cesium gold chloride (Cs₃Au₂Cl) in Immm, no. 71 was studied in MACE-MPA-0+D3(BJ) (machine-learned potential), where its lowest optical phonon frequency at Γ (imaginary shown as negative) equals 20.14 cm^-1.